| Crystal | Symmetry | System | Method | Remark | Result |
|---|---|---|---|---|---|
| SrAgAs | P63/mmc | - | PET-OMAD-S (machine-learned potential) | - | minimum optical phonon frequency ω_min at the Γ point (imaginary modes negative) 52.57 cm⁻¹; isotropically averaged linear thermal expansion coefficient (TEC) at 300 K 14.30 ×10⁻⁶ K⁻¹; CTE perpendicular to c at 300 K 17.29 ×10⁻⁶ K⁻¹; CTE ∥ c at 300 K 8.315 ×10⁻⁶ K⁻¹; mode-averaged Grüneisen parameter at T = 300 K 1.257; constant-pressure heat capacity at 300 K 73.86 J/(mol K) |
| ZnInGa | P4/nmm | - | r²SCAN | - | energy above the ground-state hull 73 meV/atom; cohesive energy E_c 2.17 eV/atom; DOS at the Fermi level 0.34 per eV per atom; γ_band 2.40 mJ/(mol K²); calculated density 7.08 g/cm³ |
| AuF2 | Immm | - | r²SCAN+rVV10 | - | heat capacity at constant volume (50 K) 21.0 J/(mol K); heat capacity at constant volume (100 K) 39.3 J/(mol K); heat capacity at constant volume (200 K) 59.7 J/(mol K); heat capacity at constant volume (298 K) 66.9 J/(mol K); heat capacity at constant volume (600 K) 72.6 J/(mol K); heat capacity at constant volume (1000 K) 74.1 J/(mol K) |
| CaIn2O4 | Pnma | - | r²SCAN | - | heat capacity at constant volume (50 K) 21.0 J/(mol K); heat capacity at constant volume (100 K) 61.6 J/(mol K); heat capacity at constant volume (200 K) 116.2 J/(mol K); heat capacity at constant volume (298 K) 142.1 J/(mol K); heat capacity at constant volume (600 K) 165.2 J/(mol K); heat capacity at constant volume (1000 K) 170.8 J/(mol K) |
| Sc2Pd2Sn | R-3m | (0001) surface, 4.9 Å film | PBEsol+DMFT | - | γ 8.165 mJ/(mol K²) |
| Hf2Ni2Si3 | Cmcm | - | PBEsol+DMFT at 600 K with a fixed double counting | - | magnetic-ion character at the poorer band edge in DMFT, set to 0 if gapless or if a wide band determines the gap 0.00 %; electronic heat capacity coefficient by DMFT 6.58 mJ/(mol K²) |
| Ti6ON | P-31c | - | r²SCAN | - | energy above the ground-state hull 15 meV/atom; cohesive energy E_c 5.77 eV/atom; DOS at the Fermi level 0.68 per eV per atom; γ_band 12.80 mJ/(mol K²); calculated density 4.82 g/cm³ |
| Zr6MnIn2 | P-62m | - | PBEsol+DMFT | - | γ 18.297 mJ/(mol K²) |
| Ti2TaVN2 | P4mm | - | PBEsol+DMFT | - | γ 11.934 mJ/(mol K²) |
| Zn5Al2 | P4/mbm | - | r²SCAN | - | energy above the ground-state hull 83 meV/atom; cohesive energy E_c 1.99 eV/atom; DOS at the Fermi level 0.32 per eV per atom; γ_band 5.25 mJ/(mol K²); calculated density 5.70 g/cm³ |
| Ca5V3O12F | P-1 | - | r²SCAN | - | heat capacity at constant volume (50 K) 67 J/(mol K); heat capacity at constant volume (100 K) 187 J/(mol K); heat capacity at constant volume (200 K) 330 J/(mol K); heat capacity at constant volume (298 K) 399 J/(mol K); heat capacity at constant volume (600 K) 481 J/(mol K); heat capacity at constant volume (1000 K) 506 J/(mol K) |
| SrMnOSe | P21/m | - | r²SCAN | - | heat capacity at constant volume (50 K) 29.6 J/(mol K); heat capacity at constant volume (100 K) 58.0 J/(mol K); heat capacity at constant volume (200 K) 81.2 J/(mol K); heat capacity at constant volume (298 K) 89.6 J/(mol K); heat capacity at constant volume (600 K) 96.8 J/(mol K); heat capacity at constant volume (1000 K) 98.8 J/(mol K) |
| AsP | P21/m | - | r²SCAN+rVV10 | - | energy above the ground-state hull 57 meV/atom; cohesive energy E_c 3.25 eV/atom; DOS at the Fermi level 0.06 per eV per atom; γ_band 0.28 mJ/(mol K²); calculated density 3.74 g/cm³ |
| CsCl-type YAl | - | - | r²SCAN | - | isotropically averaged linear thermal expansion coefficient (TEC) at 300 K 12.16 ×10⁻⁶ K⁻¹; mode-averaged Grüneisen parameter at T = 300 K 1.467; constant-pressure heat capacity at 300 K 47.88 J/(mol K); S at 298.15 K 65.98 J/(mol K) |
| MoPt2Cd | P4/mmm | on the lattice of CrPt2Cd | PBEsol+DMFT | - | γ 6.760 mJ/(mol K²) |
| ZrFeRu2C | P4/mmm | - | r²SCAN | - | energy above the ground-state hull 127 meV/atom; cohesive energy E_c 6.39 eV/atom; DOS at the Fermi level 0.24 per eV per atom; γ_band 2.85 mJ/(mol K²); calculated density 9.21 g/cm³ |
| ZrSn | Pnma | - | r²SCAN | - | energy above the ground-state hull 88 meV/atom; cohesive energy E_c 4.98 eV/atom; DOS at the Fermi level 0.20 per eV per atom; γ_band 0.96 mJ/(mol K²); calculated density 7.58 g/cm³; E_form (SOC) -0.511 eV/atom |
| Co4LiGaGe2 | P4/mmm | 1:1 superlattice | PBEsol+DMFT | - | γ 15.592 mJ/(mol K²) |
| Sc4Ti2Ge3C3 | C2/c | - | r²SCAN | - | energy above the ground-state hull 46 meV/atom; cohesive energy E_c 5.84 eV/atom; DOS at the Fermi level 0.41 per eV per atom; γ_band 11.6 mJ/(mol K²); calculated density 4.77 g/cm³ |
| SrMgVF6 | P-31c | - | r²SCAN+U | - | heat capacity at constant volume (50 K) 36.0 J/(mol K); heat capacity at constant volume (100 K) 90.0 J/(mol K); heat capacity at constant volume (200 K) 161.1 J/(mol K); heat capacity at constant volume (298 K) 190.8 J/(mol K); heat capacity at constant volume (600 K) 215.1 J/(mol K); heat capacity at constant volume (1000 K) 221.4 J/(mol K) |
| Nb2NiZn | P4/mmm | - | r²SCAN | - | energy above the ground-state hull 102 meV/atom; cohesive energy E_c 4.85 eV/atom; DOS at the Fermi level 0.90 per eV per atom; γ_band 8.44 mJ/(mol K²); calculated density 8.61 g/cm³ |
| MgNiIr4Ga2 | P4/mmm | - | r²SCAN | - | energy above the ground-state hull 27 meV/atom; cohesive energy E_c 5.45 eV/atom; DOS at the Fermi level 0.32 per eV per atom; γ_band 5.92 mJ/(mol K²); calculated density 15.11 g/cm³; E_form (SOC) -0.357 eV/atom |
| WAl3 | C2/m | - | r²SCAN | - | energy above the ground-state hull 0.0 meV/atom; cohesive energy E_c 4.89 eV/atom; DOS at the Fermi level 0.04 per eV per atom; γ_band 0.36 mJ/(mol K²); calculated density 7.35 g/cm³; E_form (SOC) -0.182 eV/atom |
| amorphous Nb58La42 oxide | - | - | r²SCAN+rVV10 | a learned potential made the glass | vibrational entropy S_vib at 300 K 2.67 k_B per atom; zero-point energy 64.5 meV/atom |